{"compound": "monoclinic Al2Sn2O5", "space_group": "#13", "method": "PET-MAD, harmonic, on a structure that the potential relaxed and DFT didn't", "upper edge divided by lower edge of the lowest-frequency gap in the phonon spectrum computed with a machine-learning force field (1 without a gap)": 1, "EZP (ML potential) [meV/atom]": 71.3, "harmonic lattice entropy at 298 K from ML force field phonons [J/(mol K)]": 164.7}
{"compound": "tetragonal ZrO2", "space_group": "#137", "method": "a learned potential, harmonic, on a structure that the potential relaxed and DFT didn't", "upper edge divided by lower edge of the lowest-frequency gap in the phonon spectrum computed with a machine-learning force field (1 without a gap)": 1.02, "EZP (ML potential) [meV/atom]": 70.8, "harmonic lattice entropy at 298 K from ML force field phonons [J/(mol K)]": 52.5, "experimental value": "ZrO2 (baddeleyite, P21/c): standard entropy 50.3 J/(mol K) (298 K)"}
{"compound": "orthorhombic Hf2B2O7", "space_group": "#62", "method": "a learned potential, harmonic, on a structure that the potential relaxed and DFT didn't", "upper edge divided by lower edge of the lowest-frequency gap in the phonon spectrum computed with a machine-learning force field (1 without a gap)": 1.05, "EZP (ML potential) [meV/atom]": 98.7, "harmonic lattice entropy at 298 K from ML force field phonons [J/(mol K)]": 147}
{"compound": "tetragonal Ni5CuGeSi", "space_group": "#123", "system": "element: Ge", "method": "a learned potential, harmonic, on a structure that the potential relaxed and DFT didn't", "upper edge divided by lower edge of the lowest-frequency gap in the phonon spectrum computed with a machine-learning force field (1 without a gap)": 1, "EZP (ML potential) [meV/atom]": 38.1, "harmonic lattice entropy at 298 K from ML force field phonons [J/(mol K)]": 223.2, "centroid of the Ge partial VDOS from a machine-learned force field (MLFF) [1/cm]": 169, "rms displacement of Ge along one axis at 298 K from a machine-learned potential [angstrom]": 0.069}
{"compound": "trigonal CuCoAuSe3", "space_group": "#156", "method": "PET-MAD, harmonic, on a structure that the potential relaxed and DFT didn't", "upper edge divided by lower edge of the lowest-frequency gap in the phonon spectrum computed with a machine-learning force field (1 without a gap)": 1.03, "EZP (ML potential) [meV/atom]": 31.4, "harmonic lattice entropy at 298 K from ML force field phonons [J/(mol K)]": 214.8}
{"compound": "CrMnAsF", "space_group": "Pmmn", "method": "PET-OMat, harmonic, on a structure that the potential relaxed and DFT didn't", "upper edge divided by lower edge of the lowest-frequency gap in the phonon spectrum computed with a machine-learning force field (1 without a gap)": 1, "EZP (ML potential) [meV/atom]": 30.4, "harmonic lattice entropy at 298 K from ML force field phonons [J/(mol K)]": 136.8}
{"compound": "HgTaHS2", "space_group": "P-6m2", "system": "element: Ta", "method": "a learned potential, harmonic, on a structure that the potential relaxed and DFT didn't", "upper edge divided by lower edge of the lowest-frequency gap in the phonon spectrum computed with a machine-learning force field (1 without a gap)": 1.25, "EZP (ML potential) [meV/atom]": 78.7, "harmonic lattice entropy at 298 K from ML force field phonons [J/(mol K)]": 140.5, "centroid of the Ta partial VDOS from a machine-learned force field (MLFF) [1/cm]": 171}
{"compound": "monoclinic CuSc2Te2F4", "space_group": "#12", "method": "PET-MAD, harmonic, on a structure that the potential relaxed and DFT didn't", "upper edge divided by lower edge of the lowest-frequency gap in the phonon spectrum computed with a machine-learning force field (1 without a gap)": 1.05, "EZP (ML potential) [meV/atom]": 39.2, "harmonic lattice entropy at 298 K from ML force field phonons [J/(mol K)]": 288.9}
{"compound": "tetragonal Eu3Dy2Si3", "space_group": "#127", "method": "PET-OMat, harmonic, on a structure that the potential relaxed and DFT didn't", "upper edge divided by lower edge of the lowest-frequency gap in the phonon spectrum computed with a machine-learning force field (1 without a gap)": 1.52, "EZP (ML potential) [meV/atom]": 24.4, "harmonic lattice entropy at 298 K from ML force field phonons [J/(mol K)]": 332.8}
{"compound": "V2AlC MAX phase", "system": "element: C", "method": "a learned potential, harmonic, on a structure that the potential relaxed and DFT didn't", "upper edge divided by lower edge of the lowest-frequency gap in the phonon spectrum computed with a machine-learning force field (1 without a gap)": 1.65, "EZP (ML potential) [meV/atom]": 70.5, "harmonic lattice entropy at 298 K from ML force field phonons [J/(mol K)]": 66.0, "centroid of the C partial VDOS from a machine-learned force field (MLFF) [1/cm]": 658, "rms displacement of C along one axis at 298 K from a machine-learned potential [angstrom]": 0.059}
{"compound": "rhombohedral Li2ZrWO6", "space_group": "#146", "method": "a learned potential, harmonic, on a structure that the potential relaxed and DFT didn't", "upper edge divided by lower edge of the lowest-frequency gap in the phonon spectrum computed with a machine-learning force field (1 without a gap)": 1.12, "EZP (ML potential) [meV/atom]": 70.5, "harmonic lattice entropy at 298 K from ML force field phonons [J/(mol K)]": 177}
{"compound": "triclinic PbLaNiNbO6", "space_group": "#2", "method": "a learned potential, harmonic, on a structure that the potential relaxed and DFT didn't", "upper edge divided by lower edge of the lowest-frequency gap in the phonon spectrum computed with a machine-learning force field (1 without a gap)": 1.06, "EZP (ML potential) [meV/atom]": 56.1, "harmonic lattice entropy at 298 K from ML force field phonons [J/(mol K)]": 245}